Compound	Space group	Theory	Result
monoclinic Ge2 Sn1 Te4	C2/m	r²SCAN	conventional cell volume 425.5 Å³; number of formula units Z 2
trigonal Ge2 Pd3 Pt2 Sn3	P3m1	LDA	unit cell volume (10 atoms) 193.9 Å³
triclinic C15H13ClI2N2O3	P-1	r²SCAN+rVV10	cell volume V (Z = 2) 835.9 Å³
monoclinic Ge1 N2 O1 Si1	Cm	PBE	unit cell volume 261.8 Å³; number of formula units Z 4